tetragonal Al5Be20CoCr2Ni2 [I-4m2] was studied in r²SCAN, where its volume of the unit cell equals 552.6 Å³ and its number of formula units Z equals 2.

Within MACE-MPA-0 (machine-learned potential), CaPdO3 [P63mc] is found to have a volume of the unit cell of 139.2 Å³, a number of formula units Z of 2 and a volume per atom of 13.92 Å³.

Within r²SCAN, monoclinic FeNbTi3 [C2/m] is found to have a unit-cell volume (Z = 4) of 314.2 Å³.

Within rVV10, InTe [C2/m] is found to have a unit cell volume of 875.0 Å³ and a number of formula units Z of 12.